HSE06+D3 run on In7TlP8S32 (space group #81) finished: calculated bandgap energy = 2.69 eV
DFT-r2SCAN run on Tl2SnPbBr6 (space group R3) finished: electron band mass = 0.64 m_0
DFT-r2SCAN run on RhAsO4(100) surface (space group #109), top layer O, then RhAsO2, from the bulk band edges finished: E_vac − E_VBM = 6.48 eV
r²SCAN with hybrid band edges run on a-B2Ca2O5 gate dielectric on GaN (remark: a learned potential made the glass) finished: valence-band offset ΔEv (hole barrier) = 1.241 eV